DFT results

## (110)-oriented B2 CoTi surface (Pm-3m), 4.2 Å thick layer
DFT-PBE results
maximum site-projected spin moment: 0.000 Bohr magnetons